DFT results

At the PBEsol level, CsK₃Au₂Sb₂ [Pm, #6] (remark: doubtful) shows a ⟨ε_∞⟩ of 7.858 and a mean long-wavelength refractive index of 2.803.

According to r2SCAN+D3(BJ), Cs3PS3 [R3m] (+1.5% uniaxial strain along [1-100], other dimensions held) has a ⟨ε_∞⟩ of 3.643 and a mean long-wavelength refractive index of 1.909.